At the PET-MAD, harmonic, on a structure that the potential relaxed and DFT didn't level, the K-Al-Bi compound KAlBi (C2/m, No. 12) shows a MLIP ratio of the top to the bottom of the first phonon gap (1 if gapless) of 1.15, a vibrational zero-point energy calculated with a machine learning force field of 24.7 meV per atom and a S_vib (298 K, MLIP) of 125.7 J/(mol K).
At the PBEsol+DMFT level, the Ti-W-Mo-Co compound TiWMoCo (Imm2, No. 44) shows a γ of 18.780 mJ/(mol K²).
At the PET-MAD, harmonic, at constant volume, on a structure that the potential relaxed and DFT didn't level, the zinc platinum oxide Zn₃PtO₅ (Pbam, No. 55) shows a harmonic heat capacity at 298 K by a learned potential of 174.6 J/(mol K).
At the r2SCAN+rVV10 level, amorphous Sb59Te23Se18 (remark: a learned potential made the glass) shows a S_vib(300 K) of 5.83 k_B per atom and a zero-point vibrational energy (ZPVE) of 18.5 meV per atom.
At the DFT (r2SCAN) level, PrB3O6 (C2/c) shows a heat capacity C_v at 50 K of 18 J/(mol K), a heat capacity C_v at 100 K of 54 J/(mol K), a heat capacity C_v at 200 K of 105 J/(mol K), a heat capacity C_v at 298 K of 141 J/(mol K), a heat capacity C_v at 600 K of 203 J/(mol K) and a heat capacity C_v at 1000 K of 229 J/(mol K).
At the PBEsol+DMFT level, CrB (Cmcm) shows a γ of 4.036 mJ/(mol K²).
At the r2SCAN+rVV10 level, AsBr₂Gd₂ (P3̄m1, No. 164) shows a ΔE_hull of 0.0 meV per atom, an atomization energy per atom of 4.85 eV atom⁻¹, a density of states at the Fermi energy of 0.30 per eV per atom, a γ_bare of 3.50 mJ/(mol K²) and a theoretical density of 6.37 g/cm3.
At the DFT (r2SCAN) level, TiFeIn5 (P4/mmm) shows a ΔE_hull of 130 meV per atom, an atomization energy per atom of 3.04 eV atom⁻¹, a density of states at the Fermi energy of 0.49 per eV per atom, a γ_bare of 7.98 mJ/(mol K²) and a theoretical density of 7.74 g/cm3.
At the DFT (r2SCAN) level, Cu2IrGa (F-43m) shows a ΔE_hull of 64 meV per atom, an atomization energy per atom of 4.60 eV atom⁻¹, a density of states at the Fermi energy of 0.35 per eV per atom, a γ_bare of 3.32 mJ/(mol K²), a theoretical density of 12.55 g/cm3 and an energy of formation including the spin-orbit interaction of -0.156 eV atom⁻¹.
According to PBEsol+DMFT, MgTi2O4 (Cmcm) (-1.5% biaxial strain in the (001) plane) has a γ of 8.610 mJ/(mol K²).
According to DFT (PBEsol), the magnesium cadmium sulfide MgCd₂S₃ (I4̄m2, No. 119) has a lowest zone-center optical phonon frequency (negative if imaginary) of 50.94 cm⁻¹, a mean linear expansion coefficient α at 300 K of 3.914 ppm/K, a heat-capacity-weighted average of the mode Grüneisen parameters at 300 K of 0.451, a C_p at 300 K of 136.62 J/(mol K) and an absolute entropy at 298.15 K of 196.80 J/(mol K).
According to r2SCAN+U, B₂MnO₁₆S₄ (P2₁/c, No. 14) has a heat capacity C_v at 50 K of 64 J/(mol K), a heat capacity C_v at 100 K of 138 J/(mol K), a heat capacity C_v at 200 K of 248 J/(mol K), a heat capacity C_v at 298 K of 331 J/(mol K), a heat capacity C_v at 600 K of 472 J/(mol K) and a heat capacity C_v at 1000 K of 529 J/(mol K).
At the PET-MAD, harmonic, on a structure that the potential relaxed and DFT didn't level, Ni₂PSb (Pnma, No. 62) shows a MLIP ratio of the top to the bottom of the first phonon gap (1 if gapless) of 1.04, a vibrational zero-point energy calculated with a machine learning force field of 36.1 meV per atom and a S_vib (298 K, MLIP) of 121.6 J/(mol K).
At the PET-OMAD-S (machine-learned potential) level, GaPSi (R3m, No. 160) shows a lowest zone-center optical phonon frequency (negative if imaginary) of 67.36 cm⁻¹, a mean linear expansion coefficient α at 300 K of 3.731 ppm/K, a linear thermal expansion coefficient perpendicular to the c axis at 300 K of 3.309 ppm/K, a CTE ∥ c at 300 K of 4.576 ppm/K, a heat-capacity-weighted average of the mode Grüneisen parameters at 300 K of 0.508 and a C_p at 300 K of 64.08 J/(mol K).
At the r2SCAN+rVV10 level, the thallium manganese neptunium selenide Tl₃Mn₂NpSe₆ (C2/m, No. 12) shows a ΔE_hull of 13 meV per atom, an atomization energy per atom of 3.83 eV atom⁻¹, a density of states at the Fermi energy of 0.31 per eV per atom, a γ_bare of 8.8 mJ/(mol K²), a theoretical density of 7.74 g/cm3 and an energy of formation including the spin-orbit interaction of -0.867 eV atom⁻¹.
At the DFT (r2SCAN) level, HfPN3 (C2/c) shows a heat capacity C_v at 50 K of 11.0 J/(mol K), a heat capacity C_v at 100 K of 27.0 J/(mol K), a heat capacity C_v at 200 K of 57.0 J/(mol K), a heat capacity C_v at 298 K of 78.0 J/(mol K), a heat capacity C_v at 600 K of 107.0 J/(mol K) and a heat capacity C_v at 1000 K of 117.5 J/(mol K).